First-principles data

C6H22N2O6P2 in P21/c; r2SCAN+rVV10; electron density of states mass: 2.4 m_e; effective density of conduction states at 300 K: 9.3e+19 per cm³; distance to the next conduction band: 0.00 eV; hole mass: 15 m_e; hole density of states mass: 13 m_e; effective density of valence states at 300 K: 1.2e+21 per cm³
NaDySeS in R3m; r2SCAN; electron density of states mass: 1.4 m_e; effective density of conduction states at 300 K: 4.1e+19 per cm³; distance to the next conduction band: 2.46 eV; hole mass: 0.84 m_e; hole density of states mass: 1.7 m_e; effective density of valence states at 300 K: 5.6e+19 per cm³